DFT results

- SrPd2GaSn (space group P4/nmm): PET-MAD-S 1.6 (machine-learned potential) frequency of the lowest Γ-point optical mode (negative values denote imaginary frequencies) -36.00 1/cm